Compound & Symmetry & Functional & Result \\
\hline
SrMgCu$_{2}$Si$_{2}$ & #12 & PET-OMat-S (machine-learned potential) & cell volume 222.1 Å³; number of formula units Z 2 \\
Ta$_{3}$I$_{7}$ & #64 & r²SCAN+rVV10 & volume of the unit cell (80 atoms) 2778 Å³ \\
TaSiGe2 & R-3m & PBEsol & cell volume (hexagonal axes) 201.6 Å³; number of formula units Z 3 \\
AuS & #14 & r²SCAN+D3(BJ) & volume of the conventional unit cell (Z = 4) 162.0 Å³ \\
LiTi$_{2}$V$_{2}$O$_{6}$ & #5 & r2SCAN & cell volume (22 atoms) 213.4 Å³ \\
Ru$_{4}$Ti$_{3}$Al & #229 & r2SCAN & unit-cell volume (16 atoms) 225.9 Å³; volume per atom 14.12 Å³ \\
BeSiAs$_{2}$ & #26 & r2SCAN & volume of the unit cell (8 atoms) 151.5 Å³; volume per atom 18.94 Å³ \\
In$_{5}$B$_{2}$N$_{5}$P$_{2}$ & #160 & rev-vdW-DF2 & volume of the conventional unit cell (hexagonal axes, 42 atoms) 606.9 Å³ \\
Tb$_{2}$SnS$_{5}$ & #55 & r2SCAN & unit-cell volume (16 atoms) 335.4 Å³; volume per atom 20.96 Å³ \\
CsICl$_{2}$ & #62 & r²SCAN+rVV10 & unit cell volume 567.7 Å³; number of atoms in the cell 16 \\
CsMg4B3N6 & C2/m & r2SCAN & cell volume V (56 atoms) 837.2 Å³ \\
Fe$_{2}$AsP$_{3}$ & #6 & r²SCAN+rVV10 & volume of the conventional unit cell 78.48 Å³; number of formula units Z 1; volume per atom 13.08 Å³ \\
Mg$_{2}$Co$_{2}$Pb & #127 & PBEsol & unit cell volume 169.3 Å³; number of atoms in the cell 10 \\
CsLiY$_{2}$O$_{4}$ & #194 & r2SCAN & unit cell volume 244.0 Å³; number of formula units Z 2; volume per atom 15.25 Å³ \\
GeBiSbS$_{4}$ & #119 & SevenNet-0 (machine-learned potential) & volume of the unit cell (Z = 2) 346.7 Å³ \\
Sc$_{11}$Nb$_{3}$O$_{24}$ & #1 & r²SCAN+rVV10 & volume of the unit cell 428.3 Å³; number of formula units Z 1; volume per atom 11.27 Å³ \\
AuBe & Pm-3m & r2SCAN & unit cell volume 25.55 Å³; number of formula units Z 1 \\
Heusler MgNi$_{2}$In & #225 & MACE-MPA-0 (machine-learned potential) & unit cell volume (16 atoms) 237.5 Å³ \\
Y6As2P3Bi & C2 & PBEsol & unit cell volume 573.2 Å³; number of formula units Z 2 \\
TiAgCu & #107 & HSE06 & unit cell volume 91.75 Å³; number of atoms in the cell 6 \\
Li$_{2}$CdGeSe$_{4}$ & #31 & r²SCAN+rVV10 & unit cell volume 388.8 Å³; number of atoms in the cell 16 \\
ZnAs$_{2}$ & #14 & revPBE & cell volume (24 atoms) 595.7 Å³ \\
Li$_{2}$BaTiO$_{4}$ & #121 & PET-OMAD-S (machine-learned potential) & volume of the unit cell (16 atoms) 209.0 Å³ \\
NaLaTiO$_{4}$ & #129 & r2SCAN & cell volume (Z = 2) 186.5 Å³ \\
TiBr$_{2}$ & #164 & r2SCAN & unit cell volume (3 atoms) 83.07 Å³ \\
Ti$_{6}$TaPd$_{9}$ & #99 & r2SCAN & unit cell volume 249.9 Å³; number of formula units Z 1; volume per atom 15.62 Å³ \\
Cd$_{4}$S$_{3}$Se & #6 & PET-OMat-S (machine-learned potential) & cell volume 216.5 Å³; number of formula units Z 1 \\
AuMg2N & R3m & PET-MAD-S 1.6 (machine-learned potential) & unit cell volume (hexagonal axes, 12 atoms) 171.4 Å³; volume per atom 14.28 Å³ \\
Mn$_{2}$RuIn & #216 & SOGGA & volume of the conventional unit cell (16 atoms) 228.0 Å³; volume per atom 14.25 Å³ \\
W$_{5}$Ir$_{6}$Pt & #71 & r2SCAN & volume of the unit cell 356.4 Å³; number of formula units Z 2 \\
ReSeTe & #160 & PBE+D3(BJ) & cell volume (hexagonal axes) 191.3 Å³; number of formula units Z 3 \\
Ca$_{4}$LaO(BO$_{3}$)$_{3}$ & #8 & revPBE & unit cell volume 489.6 Å³; number of formula units Z 2 \\